Ti2Ni3Rh3 (space group Pmmm) / DFT-r2SCAN / log moment slope with log volume 2.05 / hydrostatic bulk modulus 223 GPa
TiPdAu (space group I4mm), (110)-plane biaxial strain: -1% / DFT-PBEsol / lowest optical phonon at the zone centre (negative if imaginary) 133.5 cm⁻¹
SrNi4Si6 (space group I-42m) / DFT-r2SCAN / resistivity times mean free path along worst axis 26.3 ×10⁻¹⁶ Ω m²
β-NbON, electrons as charge carriers / HSE06 + spin-orbit coupling / Seebeck coefficient at 900 K (doping 1e+18 per cm³) -776 μV/K / Seebeck coefficient at 900 K (doping 1e+19 per cm³) -578 μV/K / Seebeck coefficient at 900 K (doping 1e+20 per cm³) -383 μV/K / Seebeck coefficient at 900 K (doping 1e+21 per cm³) -206 μV/K
RbCl2F (space group P4/mmm), +1% uniaxial deformation along [100] / SCAN / energy relative to the unstrained cell 0.115 meV/atom / uniaxial stress, positive in tension 0.248 GPa
KBiCdBr6 (space group P-31c) / r²SCAN+rVV10 / energy of formation -1.15 eV/atom
Ni2AuIn (space group I-4m2) / DFT-r2SCAN / wavelength (dip in reflectance) 390 nm / reflectance (dip in reflectance) 40 %
ordered Sr0.5Ca0.5O (space group I41/amd), substitutional lithium impurity at the calcium site / r²SCAN with HSE06 band edges / zero phonon line (electron capture at charge 0) 4.15 eV / relaxation energy (electron capture at charge 0) 0.86 eV / mean phonon energy (electron capture at charge 0) 45 meV / lower bound on the Huang Rhys factor (electron capture at charge 0) 19.0 / classical barrier to nonradiative capture (electron capture at charge 0) 3.15 eV / emission peak if radiative (electron capture at charge 0) 3.29 eV
Sc2C (space group P63/mmc) / DFT-r2SCAN / energy of formation -0.53 eV/atom
CuGa2GeO6 (space group P1) / DFT-r2SCAN / elastic constant (C44) 58.4 GPa / elastic constant (C55) 68.4 GPa / elastic constant (C66) 103 GPa / elastic constant (C14) 2.2 GPa / elastic constant (C15) -13.7 GPa / elastic constant (C16) 26.4 GPa
Li3PO4(100) on Cu2HgSiS4(110) / r²SCAN+rVV10 with HSE06 band edges / valence offset (film less substrate) -2.12 eV / conduction offset (film less substrate) 4.20 eV
Fe2CrSe4 (space group P-1) / DFT-r2SCAN / computed band gap 0.06 eV
Sr4YZn5 (space group P4/mmm) / DFT-r2SCAN / interband ε2 (0.5 eV) 73 / interband ε2 (0.75 eV) 46 / interband ε2 (1 eV) 21 / interband ε2 (1.25 eV) 14 / interband ε2 (1.5 eV) 12 / interband ε2 (2 eV) 11
β-Ga2O3, substitutional zinc impurity at the gallium site, most favourable growth environment for this defect, position 4i, (x, y, z) = (0.09, 0, 0.29) / r²SCAN with HSE06 band edges (remark: further charges may be stable) / formation energy with Fermi level at valence band top (charge +1) 2.62 eV / formation energy with Fermi level at valence band top (charge 0) 2.07 eV / formation energy with Fermi level at valence band top (charge -1) 3.54 eV
Ba3Fe2TiO9 (space group P63mc) / r²SCAN+U shifted to the HSE06 gap / computed onset above band gap 0.11 eV / onset of direct absorption at 10 per μm 2.19 eV / direct absorption at 589 nm 2.0 per μm / efficiency of an ideal solar cell 0.5 μm thick by direct absorption 21.0 %
TiPtRu2 (space group P4/mmm), keeping the TiPtNi2 lattice / DFT-PBEsol / resistivity times mean free path, ρλ (in the basal plane) 5.141 10⁻¹⁶ Ω m² / resistivity times mean free path, ρλ (along c) 5.701 10⁻¹⁶ Ω m²
Pt(100) on a ScN(100) substrate / r²SCAN+rVV10 (remark: this method failed a lab check: work of separation) / work of separation 2.89 J/m²
Sb in place of Ge or Si at the interface of Si0.5Ge0.5 on Si(001), 1.69×10¹⁴ per cm² / DFT-r2SCAN (remark: the alloy is an ordered stand-in) / energy relative to the main interface site (in place of Si, in the interior of Si) -0.01 eV / energy relative to the main interface site (in place of Si, in the sixth atomic layer of Si) 0.00 eV / energy relative to the main interface site (in place of Si, in the third atomic layer of Si) 0.00 eV / energy relative to the main interface site (in place of Si, in the second atomic layer of Si) 0.02 eV / energy relative to the main interface site (in place of Si, in the first atomic layer of Si) 0.01 eV / energy relative to the main interface site (in place of Ge, in the second atomic layer of Si0.5Ge0.5) 0.02 eV
Zr2FeCu (space group Fm-3m) / DFT-r2SCAN / magnon bandwidth 254 meV
brannerite-type CdV2O6, substitutional chlorine impurity at the oxygen site, most favourable growth environment for this defect, position 4i, (x, y, z) = (0.33, 0, 0.87) / r²SCAN with HSE06 band edges (remark: further charges may be stable) / formation energy with Fermi level in mid gap 0.40 eV
UReB4 (space group Cmmm) / DFT-r2SCAN / elastic constant (C11) 592 GPa / elastic constant (C12) 80.6 GPa / elastic constant (C13) 128 GPa / elastic constant (C22) 553 GPa / elastic constant (C23) 141 GPa / elastic constant (C33) 449 GPa
cubic TaN(100)/CaO2(001) contact / r²SCAN+rVV10 with HSE06 band edges (remark: this method failed a lab check: a barrier's change between two metals on one substrate) / electron barrier 3.82 eV / hole barrier 1.29 eV
MnRhSe2 (space group Pmm2) / r²SCAN + spin-orbit coupling / magnetic anisotropy constant 0.92 MJ/m³ / magnetic anisotropy energy 0.47 meV per magnetic atom
RuZn2Si (space group P63/mmc) / DFT-r2SCAN / quadrupole coupling size (Zn) 8.99 MHz / highest NQR line (Zn) 2.70 MHz / field gradient Vzz (Si) 7.42 ×10²¹ V/m² / field gradient's asymmetry (Si) 0.00